Simulation summary

trigonal As2K3O14V3 in No. 157 by r²SCAN → static dielectric constant 13.8
TiPN3 in Cc by r²SCAN → static dielectric constant 10.7
orthorhombic silver(I) bromide in No. 65 by r²SCAN → static dielectric constant 24.1; vs experimental value: AgBr (rock-salt, Fm-3m): static permittivity 13.1 (at 1 MHz)
orthorhombic AlInN2 in No. 31 by GGA-PBEsol (remark: doubtful) → static dielectric constant 11.2
olivine-type sodium lutetium germanate by r²SCAN → static dielectric constant 8.3
orthorhombic KRbSe3 in No. 36 by r2SCAN+rVV10 → static dielectric constant 7.8
tetragonal tribasic sodium phosphate by r²SCAN → static dielectric constant 6.8
tetragonal BeMgTe2 in No. 122 by HSE → static dielectric constant 8.0
rhombohedral sodium bismuth disulfide in No. 166 by GGA-PBEsol → static dielectric constant 39.0
beta-trisilicon tetranitride, +1% uniaxial deformation along [0001] by GGA-PBE → static dielectric constant 8.2; vs experimental value: unstrained Si3N4 (P63/m): static permittivity 7.9 (ceramic, hot-pressed, at 10 GHz)
cubic rubidium hexabromostannate(IV), at p = 1 GPa by GGA-PBEsol (remark: doubtful) → static dielectric constant 7.8
rhombohedral AgLaO2 in No. 166, at p = 10 GPa by r²SCAN → static dielectric constant 10.0
monoclinic Na2O20PSi2Sr2Ti4V in No. 5 by r²SCAN → static dielectric constant 49.8
fluorite-type magnesium difluoride in No. 225 by GGA-PBEsol → static dielectric constant 9.9; vs experimental value: MgF2 (phase not stated): static permittivity 5.5 (at radar frequencies)
Ca3In2P4 in Pnnm by r²SCAN → static dielectric constant 19.6
RbKCl2 in P4/mmm, +1% uniaxial strain along [100] by GGA-PBE → static dielectric constant 6.2
trigonal GaInN3Sc in No. 156 by GGA-PBEsol → static dielectric constant 47.0
tetragonal AlBN2 in No. 115, under biaxial strain of -1.2% in the (001) plane by DFT-LDA → static dielectric constant 9.6
KF in Fm-3m by GGA-PBEsol → static dielectric constant 6.0; vs experimental value: static permittivity 5.5 (table mostly at 300 K)
hexagonal pearl ash, +3% uniaxial deformation along [0001], cell otherwise fixed by GGA-PBE → static dielectric constant 9.2; vs experimental value: unstrained K2CO3 (P21/c): static permittivity 5.6 (289 K)
NaBiZr2O6 in R3, +2% biaxial strain in the (10-10) plane by r²SCAN → static dielectric constant 36.2
LiNbO2 in P63/mmc, +1% biaxial strain in the (0001) plane by GGA-PBE → static dielectric constant 16.7
orthorhombic Bi3Cl4LaO4 in No. 38 by HSE → static dielectric constant 43.3
orthorhombic HoNaO6Ti2 in No. 31 by r²SCAN → static dielectric constant 83.1
hexagonal BCaNaO3 in No. 189 by r²SCAN → static dielectric constant 6.5
orthorhombic Al3As4Ga in No. 38 by GGA-PBEsol (remark: doubtful: the k-mesh, or the interpolation on it, may be too coarse) → static dielectric constant 12.5
tetragonal GaKSe2 in No. 140 by r2SCAN+rVV10 → static dielectric constant 8.4
KScCr2O8 in P-3 by r²SCAN → static dielectric constant 9.7
monoclinic Ac2SnTe5Tl2 in No. 8 by r2SCAN+rVV10 → static dielectric constant 27.1
B1 potassium hydride by GGA-PBE → static dielectric constant 8.4
rhombohedral LuO6SbSr2 in No. 148 by r²SCAN → static dielectric constant 22.1; vs experimental value: LuO6SbSr2 (cubic): static permittivity 11.3 (at 1 MHz)
ScInN2 in P3m1 by GGA-PBEsol → static dielectric constant 13.1